Calculated properties

orthorhombic MgHfZnSn [No. 47] by DFT-r2SCAN => average volume per atom 19.2 Å^3/atom
tetragonal Ti4GaSi [No. 97] by DFT-PBEsol => lowest Γ-point phonon frequency excluding acoustic modes (imaginary reported as negative) 110.6 1/cm, ab-plane electron-phonon resistivity at room temperature 54.37 micro-ohm cm, ρc (phonon-limited, 300 K) 24.77 micro-ohm cm, λep 0.390, electronic mean free path ℓ at room temperature 3.473 nm
La4NiSb5 [P-4m2] by r²SCAN+rVV10 => total magnetic moment per atom 0.00 Bohr magnetons per atom
monoclinic ZnSc6Se5 [No. 12] by DFT-r2SCAN => minimum zinc–scandium bond distance d_min 2.63 Å, minimum scandium–selenium bond distance d_min 2.74 Å